formula, symmetry, system, functional, isotope-pure lattice thermal conductivity (LTC) [W m-1 K-1], C_V/V [MJ/(m³ K)], 100 × F_cubic/F_harmonic at classical thermal displacements
Co4B6O13, I-43m, T = 300 K, r²SCAN+U, 38, 2.53, 11